DFT results

compound, symmetry, functional, remark, result
Ca7ZnRu2O12, R32, r2SCAN, another spin order may be lower, total spin moment per formula unit 4.00 μB
orthorhombic Sc2 Si4 Ti3, "Pnma, #62", r2SCAN, the magnetic order is undecided, net magnetic moment 1.16 μB per formula unit